Simulation summary

- Mo9Se11 (space group P63/m, #176): r²SCAN (remark: without LO-TO splitting) maximum zone-center phonon frequency (no LO-TO splitting) 304 cm^-1
- SnSiGe2 (space group Pmm2, #25): GGA-PBEsol average volume per atom 25 Å³/atom
- YMoN3 (space group C2/c, #15), electrons: HSE06 with spin–orbit coupling maximum PF/τ at 300 K 15 ×10¹⁰ W/(m K² s), maximum PF/τ at 600 K 25 ×10¹⁰ W/(m K² s), maximum PF/τ at 900 K 30 ×10¹⁰ W/(m K² s)
- ScFeSi (space group I4/mmm, #139): r²SCAN average Bader volume of Sc 11.5 Å³, average Bader volume of Fe 13.2 Å³, average Bader volume of Si 22.7 Å³
- Mg4Se3S (space group R3m), electrons: r²SCAN with spin–orbit coupling maximum PF/τ at 300 K 4.5 ×10¹⁰ W/(m K² s), maximum PF/τ at 600 K 15 ×10¹⁰ W/(m K² s), maximum PF/τ at 900 K 30 ×10¹⁰ W/(m K² s)
- FeNiCu2 (110) surface (space group P4mm, #99), film 7.1 angstroms in thickness: r²SCAN net spin moment 0.9 Bohr magnetons per atom
- In2Ga2Al3N7 (space group Cm, #8), magnesium substituting for aluminum (site 3 of 3), substitution level 1/6: rev-vdW-DF2 (remark: doubtful: it includes the strain energy of another functional's geometry) energy of substitution 2.8 eV
- KLaUS4 (space group Imma, #74): r²SCAN+rVV10 net spin moment 0.0 Bohr magnetons per atom